DFT results

crystal & symmetry & method & remark & result \\
\hline
Rb$_2$NaMnH$_6$ & #164 & revTPSS & another spin order may be lower & total spin moment per formula unit 2.0 μB \\
MgNiO$_2$ & #12 & DFT-LDA & not the ground state & magnetic moment per formula unit 0.00 μB \\